Computed values

Compound	Symmetry	Functional	Remark	Net moment [μB per formula unit]
Tl2SrTiSe4	P21212, #18	r2SCAN+rVV10	-	0.00
LiTi$_{17}$Ta$_3$C$_{14}$O$_{10}$	P$\bar{3}$m1	r²SCAN	-	0.00
K$_2$MnSnBr$_6$	R$\bar{3}$	r2SCAN+U+rVV10	-	0.00
Mn$_2$AgAl$_3$	P4/mmm	WC	other calculations of this phase find no net moment	4.07